With r²SCAN, we obtain for Pt₆SnSb in P4/mmm a CIELAB lightness L* of 82, an a* value of -4, a CIELAB b* (+ yellow, − blue) of 1 and a chroma in the CIE L*a*b* colour space of 5. With r²SCAN, we obtain for TiCrAl₆ in P4/mmm a CIELAB lightness L* of 81, an a* value of -2, a CIELAB b* (+ yellow, − blue) of 4 and a chroma in the CIE L*a*b* colour space of 4. With r²SCAN, we obtain for Ca₅Mg₄Rh₄ in I4/m a CIELAB lightness L* of 80, an a* value of 1, a CIELAB b* (+ yellow, − blue) of 1 and a chroma in the CIE L*a*b* colour space of 2. Calculations on BaAg2P2 in I4/mmm with r²SCAN yield a CIELAB lightness L* of 69, an a* value of 2, a CIELAB b* (+ yellow, − blue) of 6 and a chroma in the CIE L*a*b* colour space of 7. With r²SCAN, we obtain for La₃AgIn₃Ge₂ in P6̄2m a CIELAB lightness L* of 79, an a* value of 2, a CIELAB b* (+ yellow, − blue) of 0.00 and a chroma in the CIE L*a*b* colour space of 2. With r²SCAN, we obtain for MgAu₃Zn₃ in R3̄ a CIELAB lightness L* of 86, an a* value of 0.00, a CIELAB b* (+ yellow, − blue) of 1 and a chroma in the CIE L*a*b* colour space of 1. With r²SCAN, we obtain for Sr₂PdH₆ in I4/mmm a CIELAB lightness L* of 81, an a* value of -10, a CIELAB b* (+ yellow, − blue) of 37 and a chroma in the CIE L*a*b* colour space of 39. With r²SCAN, we obtain for Sc2ZrPd4Si4 in Immm a CIELAB lightness L* of 75, an a* value of 1, a CIELAB b* (+ yellow, − blue) of 2 and a chroma in the CIE L*a*b* colour space of 2.